Simulation summary

Crystal & Symmetry & Case & Theory & Remark & Result \\
\hline
Ir$_{7}$Zn & Fm-3m, #225 & - & r2SCAN & - & N(E$_{F}$) 0.75 per eV per atom \\
Mn$_{2}$Tm & P6$_{3}$/mmc, #194 & (10-11) surface plane, terminated by half a plane of Mn over Tm and, on the other side, terminated by half a plane of Mn over Mn and TmMn & r2SCAN & - & average surface formation energy 1.60 J/m2; average of the principal surface stresses (mean of both faces, tension positive) 0.9 N/m \\
MnO$_{8}$S$_{2}$ & C2/m, #12 & - & r²SCAN+U+rVV10 & - & mean Bader charge on manganese atoms 2.04 e; mean Bader charge on sulfur atoms 4.00 e; mean Bader charge on oxygen atoms -1.26 e \\
CaLa4O6 & C2/m & - & r2SCAN & - & magnetization M 0.00 Bohr magnetons per atom \\
NaSSeTl & I2$_{1}$2$_{1}$2$_{1}$, #24 & - & r2SCAN & - & conduction-band effective mass 0.26 m₀ \\
In$_{2}$Ir$_{2}$Sr$_{3}$ & Pbcm, #57 & - & r2SCAN & - & NN Ir–In separation 2.70 Å; NN Sr–Ir separation 3.08 Å; NN Sr–In separation 3.19 Å \\
Cu(111) contact on Mg$_{3}$NF$_{3}$(100) & - & - & r²SCAN+rVV10 with HSE06 band edges & this method failed a lab check: a barrier's change between two metals on one substrate & electron barrier height 2.47 eV; hole barrier height 3.01 eV \\
Li2TlAsS4 & I-42m & - & PET-MAD-S 1.6 (machine-learned potential) & without LO-TO splitting & ω$_{max}$(Γ) 399 cm-1 \\
SmCuSn & P63mc & - & HSE06 & - & σ$_{aa}$/τ at zero doping and T = 300 K 100 ×10¹⁸ per Ω m s; σ$_{aa}$/τ at zero doping and T = 600 K 100 ×10¹⁸ per Ω m s; σ$_{aa}$/τ at zero doping and T = 900 K 110 ×10¹⁸ per Ω m s; undoped electrical conductivity over relaxation time along the c axis at 300 K 35 ×10¹⁸ per Ω m s; undoped electrical conductivity over relaxation time along the c axis at 600 K 37 ×10¹⁸ per Ω m s; undoped electrical conductivity over relaxation time along the c axis at 900 K 39 ×10¹⁸ per Ω m s \\
Sr4FeMoO8 & C2/m & - & HSE06 & - & calculated direct band gap 1.19 eV \\
Ba$_{3}$LiN$_{3}$Ni$_{2}$ & Cccm, #66 & - & r2SCAN & - & incompressibility 64 GPa \\
LaTe$_{2}$Y & R3m, #160 & - & r²SCAN+rVV10 & - & mean imaginary dielectric constant ε₂ due to interband transitions at wavelengths of 800 to 2500 nm 33 \\
La7Co2Sn3 & Cmmm & - & r2SCAN & - & color coordinate L* 77; CIE a* 1; CIELAB b* (+ yellow, − blue) 2; CIE 1976 a,b chroma 2 \\
In4Al3NP6 & R3m & on the lattice of Ga4Al3NP6 & r2SCAN & without LO-TO splitting & ω$_{max}$(Γ) 614 cm-1 \\
Ag$_{2}$As$_{4}$Mg$_{2}$Sr$_{3}$ & P-3m1, #164 & - & PET-MAD-S 1.6 (machine-learned potential) & - & Hill-averaged shear modulus G$_{H}$ 35.31 GPa; Hill-averaged Young's modulus 85.98 GPa; elastic stiffness constant C$_{11}$ 112.0 GPa; elastic stiffness constant C$_{12}$ 33.21 GPa; elastic stiffness constant C$_{13}$ 25.33 GPa; elastic stiffness constant C$_{33}$ 75.31 GPa \\
alpha-O$_{8}$P$_{2}$Sr$_{3}$ & - & C replacing O (CO), Wyck. 6c, x/a = 0, y/b = 0, z/c = 0.33 & r²SCAN with HSE06 band edges & further charges may be stable & (4+/2+) transition level above the valence band 1.98 eV; (4+/2+) transition level below the conduction band 5.46 eV; (2+/1+) double donor level above the valence band 2.04 eV; (2+/1+) double donor level below the conduction band 5.40 eV; (1+/0) donor level above the valence band 3.04 eV; (1+/0) donor level below the conduction band 4.40 eV \\